{"formula": "rhombohedral CuScTe₂", "sg": "R3m, no. 160", "xc": "HSE06", "conventional cell volume (hexagonal axes) [Å³]": 368.6, "number of atoms in the cell": 12}
{"formula": "tetragonal LaAu₂GaGe", "sg": "I4mm, no. 107", "xc": "r2SCAN", "conventional cell volume [Å³]": 208.5, "number of atoms in the cell": 10}